Crystal	Space group	Method	Result
MgO (magnesium oxide)	P4_2/mnm, No. 136	PW91	unit cell volume 103.3 Å³; number of formula units Z 4; volume per atom 12.91 Å³
As1 Ga2 P1	P3m1, No. 156	revPBE	cell volume 92.59 Å³; number of formula units Z 1
cubic inverse perovskite Ca3GeO	-	DFT-r2SCAN	unit-cell volume (5 atoms) 104.8 Å³
alpha-silver(II) fluoride	Pbca, No. 61	DFT (LDA)	cell volume V 156.2 Å³; number of atoms in the cell 12; volume per atom 13.02 Å³
L12 PdAu3	-	LAK	unit cell volume (4 atoms) 73.56 Å³
diamond-cubic Ge	Fd-3m	DFT (LDA)	volume of the conventional unit cell (8 atoms) 178.6 Å³; volume per atom 22.32 Å³
Cd5 Hg1 Se4 Te2	P3m1, No. 156	DFT-PBEsol	unit-cell volume (Z = 1) 362.3 Å³; volume per atom 30.19 Å³
Ba1 S1 Sb2 Ti2	P4/mmm, No. 123	DFT-PBEsol	conventional cell volume (Z = 1) 142.6 Å³
KSe	Immm	DFT-HSE06	volume of the unit cell (8 atoms) 302.1 Å³; volume per atom 37.77 Å³
Cu2 Pb1 S4 Si1	I-42m, No. 121	DFT-r2SCAN	cell volume V (16 atoms) 321.3 Å³
LaAsO4	I41/a	r2SCANh	unit cell volume (Z = 4) 318.0 Å³
fcc iridium	-	DFT (LDA)	cell volume V (4 atoms) 55.44 Å³
(NO2)IrF6	Cmmm	r2SCAN+rVV10	conventional cell volume (20 atoms) 249.0 Å³; volume per atom 12.45 Å³
Ga3 Ru1 Sr2	P6_3/mmc, No. 194	DFT-PBEsol	unit cell volume 249.1 Å³; number of atoms in the cell 12
Ga1 In1 O3	R3c, No. 161	PW91	unit cell volume (hexagonal axes) 349.1 Å³; number of atoms in the cell 30
Ag4 Sb1 Se4	C2/m, No. 12	DFT-PBEsol	unit-cell volume 415.1 Å³; number of atoms in the cell 18